Simulation summary

Formula	Symmetry	Functional	Result
BaYMn4P4	P4/mmm	DFT (PBEsol)	unit cell volume (10 atoms) 158.9 Å³
C12H16OSe2	P-1	r2SCAN+rVV10	cell volume (Z = 2) 582.2 Å³
ScInGaAlN₄	Pm	DFT (PBE)	unit cell volume 104.8 Å³; number of atoms in the cell 8
Hf5S3Se5Te2	P3m1	r2SCAN+D3(BJ)	unit cell volume 380.5 Å³; number of formula units Z 1
Sr₂AgO₂Br	R3̄m	DFT (PBEsol)	cell volume (hexagonal axes, Z = 3) 405.7 Å³
NbPt3	P21/m	PBE+D3	cell volume 247.2 Å³; number of formula units Z 4; volume per atom 15.45 Å³
NiAuPb₂	P3̄m1	DFT (r2SCAN)	unit cell volume 87.42 Å³; number of atoms in the cell 4
FeF₃ (ferric fluoride)	Immm	r2SCAN+U	conventional cell volume 269.6 Å³; number of formula units Z 4; volume per atom 16.85 Å³
Sr₄Nb₃VO₁₂	Im3̄m	r2SCAN+U	unit cell volume (Z = 2) 516.8 Å³
K₅TaO₄	P4/nbm	DFT (r2SCAN)	volume of the unit cell (Z = 2) 552.2 Å³; volume per atom 27.61 Å³
Li₂V₂Os₂SnPb	P4̄m2	SOGGA	conventional cell volume (Z = 1) 118.3 Å³
ScGeTaO₆	P4₂nm	r2SCAN+D3(BJ)	conventional cell volume (Z = 2) 196.1 Å³
Ca₂AlTaO₆	P2₁/c	r2SCAN+rVV10	volume of the unit cell 219.6 Å³; number of atoms in the cell 20
BaGe(BO₃)₂	R3̄	r2SCAN+rVV10	cell volume (hexagonal axes, Z = 3) 348.9 Å³
Rh₂S₃ (dirhodium trisulfide)	R3̄c	vdW-DF	volume of the conventional unit cell (hexagonal axes) 529.6 Å³; number of formula units Z 6; volume per atom 17.65 Å³
Li₃NiCoMnO₆	C2	DFT-LDA	unit cell volume (24 atoms) 188.9 Å³